DFT results

anatase TiO2 [I41/amd], pair made of an Y-for-Ti substitution and the O vacancy by HSE06 (remark: Y_Ti–v_O(+1) is lower with its parts further apart) => (+2/+1) charge transition level above the VBM 0.74 eV, (+2/+1) charge transition level below the CBM 2.90 eV
K4GeSe4 [P-43n], As on Se's site, site 24i at 0.1 0.35 0.61 by HSE06 => (+2/+1) charge transition level above the VBM 0.03 eV, (+2/+1) charge transition level below the CBM 3.20 eV, (+1/0) charge transition level above the VBM 1.16 eV, (+1/0) charge transition level below the CBM 2.08 eV, (0/−1) charge transition level above the VBM 2.03 eV, (0/−1) charge transition level below the CBM 1.20 eV